Computed values

At the PBE+D3(BJ) level, TiCaO₂Cl₂ (Pmm2) shows a cell volume V (6 atoms) of 110.1 Å³ and a volume per atom of 18.34 Å³.
According to DFT (r2SCAN), CsNa(NH2)2 (P3221) has a unit cell volume of 342.2 Å³ and a number of formula units Z of 3.
According to hybrid DFT (HSE06), SnS₂ (Fd3̄m) has a unit cell volume (Z = 16) of 1129 Å³.
According to GFN1-xTB (tight binding), Ge₇Si (R3m) has a unit cell volume (hexagonal axes) of 577.5 Å³ and a number of formula units Z of 3.
According to DFT-PBEsol, Cs2GeCl5Br (I4mm) has a unit cell volume of 546.5 Å³ and a number of formula units Z of 2.
At the DFT-PBEsol level, CdCs₂PH (P2₁/m) shows a unit cell volume (Z = 2) of 316.5 Å³ and a volume per atom of 31.65 Å³.
According to DFT-PBEsol, Co₂ScBSi (Fmm2) has a conventional cell volume (Z = 4) of 228.9 Å³.
According to DFT (r2SCAN), FeLiSe₂ (Pc) has a unit cell volume (8 atoms) of 178.9 Å³.
According to PET-MAD-S 1.6 (machine-learned potential), Pd6AlBi (P4/mmm) has a cell volume of 127.3 Å³, a number of formula units Z of 1 and a volume per atom of 15.92 Å³.
At the PET-MAD-S 1.6+D3(BJ) (machine-learned potential) level, AuC₆F₅ (Cmcm) shows a unit cell volume of 626.5 Å³, a number of atoms in the cell of 48 and a volume per atom of 13.05 Å³.
According to DFT (r2SCAN), Co₄B₃ (Pnma) has a unit cell volume (28 atoms) of 227.1 Å³.
At the hybrid DFT (HSE06) level, Sn₃HfMg₂I₁₄ (P1) shows a volume of the conventional unit cell of 894.8 Å³ and a number of atoms in the cell of 20.
At the DFT (r2SCAN) level, CaLaPd4Si4 (P4/mmm) shows a cell volume (Z = 1) of 178.6 Å³.
At the DFT-PBEsol level, Zr₃Hf₅N₈O₄ (Imm2) (remark: doubtful: it relaxed to a cell whose proportions differ from the given one's by over 8%) shows a conventional cell volume of 690.8 Å³ and a number of formula units Z of 2.
At the DFT (r2SCAN) level, BaMgGe (P4/nmm) shows a unit cell volume of 172.7 Å³, a number of atoms in the cell of 6 and a volume per atom of 28.78 Å³.
At the r2SCAN+rVV10 level, PdCoCl₄ (P2/m) shows a unit cell volume (6 atoms) of 130.7 Å³.
According to DFT-PBE, NiMnFe₂B₂ (Fmm2) has a unit cell volume of 218.3 Å³, a number of formula units Z of 4 and a volume per atom of 9.097 Å³.
According to PET-OMat-S (machine-learned potential), TiV4Mo (Cmmm) has a unit-cell volume of 172.3 Å³ and a number of formula units Z of 2.
At the PET-MAD-S 1.6 (machine-learned potential) level, cubic MoSrO₃ shows a volume of the conventional unit cell of 62.59 Å³ and a number of formula units Z of 1.
At the PET-OMat-S (machine-learned potential) level, GaCo₆MgC₂ (Fm3̄m) shows a cell volume V (40 atoms) of 421.0 Å³ and a volume per atom of 10.52 Å³.
At the HSEsol level, Rb2CuAuCl6 (C2/m) shows a volume of the unit cell (Z = 2) of 584.0 Å³.
At the GFN1-xTB (tight binding) level, Bi2Te3 (R-3m) shows a unit cell volume (hexagonal axes, Z = 3) of 453.4 Å³ and a volume per atom of 30.23 Å³.
At the vdW-DF2 level, MgSb₂O₆ (P3̄1m) shows a cell volume of 112.6 Å³ and a number of formula units Z of 1.
According to DFT-PBEsol, NbHfSiGe (Pmm2) has a conventional cell volume of 133.9 Å³ and a number of atoms in the cell of 8.